DFT results

- HfZrSe3Te (P3m1): rVV10 density of electronic states g(E) within roughly 0.2 eV on either side of the Fermi level 0.198 states/eV per atom